Simulation summary

PbSnS2 (Amm2), on the lattice of PbSnSe2 by r2SCAN+rVV10 -> calculated energy band gap 1.25 eV [expt.: unstrained PbSnS2 (Pnma): optical gap 1.05 eV]
monoclinic Y3ONS2 (C2/m) by DFT (r2SCAN) -> electronic dielectric constant 5.46, ionic dielectric constant 8.58, refractive index (RI) 2.34, birefringence magnitude 0.059, reflectance in the transparent region below the gap 0.161, electronic part of the polarisability (α_el) 19.4 Å³ per formula unit
LaNbSi (I4/mmm) by DFT (r2SCAN) -> Nb–Si nearest-neighbor distance 2.74 angstrom, La–Si nearest-neighbor distance 3.08 angstrom
tetragonal Hf2Co2PdAl5 (P4/mbm) by DFT (r2SCAN) -> resistivity × MFP, worst axis 23.1 ×10⁻¹⁶ Ω m²
tetragonal Ag2Au9Sn (P4/mmm) by DFT (r2SCAN) -> rigidity modulus 10.3 GPa, elastic modulus 30.1 GPa, Poisson's coefficient ν 0.46, ρ_calc 16.2 g/cc, bulk modulus −V(∂P/∂V) 129 GPa, elastic anisotropy (universal index) 0.18
monoclinic Sr2Ag2ZrS5 (C2/m) by r2SCAN + spin-orbit coupling (remark: The undoped crystal's own electrons and holes change the coefficient by 10 μV/K or more up to 10¹⁸ per cm³ at 600 K and up to 10¹⁹ at 900 K, and the second set's often at heavier doping and lower temperature too. Those values, of which some even have their sign reversed, hang on the gap, and on giving electrons and holes the same relaxation time. r2SCAN usually makes a gap too narrow. HSE06 gives these bands a gap of 1.16 eV) -> intrinsic thermopower at room temperature with a scattering rate proportional to the density of states 43 μV/K, intrinsic thermopower at 900 K with a scattering rate proportional to the density of states -92 μV/K
monoclinic K3Y2ScS6 (C2/m), at 600 K by r2SCAN+rVV10 -> median heat-carrier MFP 13 nm, median v_g of heat-carrying phonons 2.9 km/s, median lifetime of the phonons responsible for heat conduction 4.1 ps
monoclinic BaLaNO (Cm) by r2SCAN+D3(BJ) -> cell volume per atom 19.7 A^3/atom
hexagonal La6In2Ge (P-62m) by DFT (r2SCAN) -> principal component of the electric field gradient at the indium site 6.01 ×10²¹ V/m², asymmetry parameter η of the In EFG tensor 0.00, absolute value of the nuclear quadrupole coupling constant of indium 112 MHz, highest In NQR frequency 18.7 MHz, principal component of the electric field gradient at the germanium site -3.32 ×10²¹ V/m², asymmetry parameter η of the Ge EFG tensor 0.00
C3H3InO6 (P63), F on O's site, site 6c at 0.02 0.58 0.76 by r2SCAN+rVV10 with HSE06 band edges -> E_ZPL (hole capture, initial charge 0) 3.82 eV, lattice reorganization energy λ (h⁺ capture, initial q = 0) 2.43 eV, average phonon energy ⟨ħω⟩ for hole trapping at a defect of charge 0 82 meV, PL peak position for radiative hole capture by the 0 charge state 1.40 eV, FWHM at room temperature of the luminescence from hole capture by a centre of charge 0 1.09 eV
orthorhombic BaAg (Pnma) by DFT (r2SCAN) -> absorptive part of the interband relative permittivity at 0.5 eV 49, absorptive part of the interband relative permittivity at 0.75 eV 39, absorptive part of the interband relative permittivity at 1 eV 32, absorptive part of the interband relative permittivity at 1.25 eV 21, absorptive part of the interband relative permittivity at 1.5 eV 15, absorptive part of the interband relative permittivity at 2 eV 9.4
LaPtIn5 (P4/mmm) by DFT (r2SCAN) (remark: metallic, and in good metals electrons carry most of the heat) -> bulk-to-shear modulus ratio 2.04, longitudinal sound velocity v_L 3.66 km/s, transverse acoustic velocity 1.99 km/s, Debye velocity 2.22 km/s, θ_D 228 K, minimum lattice thermal conductivity 0.50 W m⁻¹ K⁻¹
triclinic C12H12N2O6 (P-1) by hybrid DFT (HSE06) -> calculated minimum direct band gap 3.82 eV, calculated band gap with SOC 3.82 eV
orthorhombic Cu2HgSnSe2S2 (Fmm2), hole-type charge carriers by r2SCAN + spin-orbit coupling (remark: The undoped crystal's own electrons and holes change the coefficient by 10 μV/K or more up to 10¹⁹ per cm³ at 300 K, up to 10²⁰ at 600 K and up to 10²⁰ at 900 K, and the second set's often at heavier doping and lower temperature too. Those values, of which some even have their sign reversed, hang on the gap, and on giving electrons and holes the same relaxation time. r2SCAN usually makes a gap too narrow. HSE06 gives these bands a gap of 0.54 eV) -> absolute Seebeck coefficient S(T = 900 K) at doping level N = 1e+18 cm⁻³ -61 μV/K, absolute Seebeck coefficient S(T = 900 K) at doping level N = 1e+19 cm⁻³ -37 μV/K, absolute Seebeck coefficient S(T = 900 K) at doping level N = 1e+20 cm⁻³ 171 μV/K, absolute Seebeck coefficient S(T = 900 K) at doping level N = 1e+21 cm⁻³ 161 μV/K
tetragonal ordered MgTe0.25Se0.5S0.25 (P-4m2), Li-on-Mg substitution (Li_Mg), site 2g at 0 0.5 0.15 by r2SCAN+rVV10 with HSE06 band edges (remark: further charges may be stable) -> trap level E_t − E_v (0/−) 1.10 eV, trap depth E_c − E_t (0/−) 1.76 eV
monoclinic La2Pt3Al9 (C2/c) by DFT (r2SCAN) -> d ln M/d ln V 3.50, bulk modulus −V(∂P/∂V) 115 GPa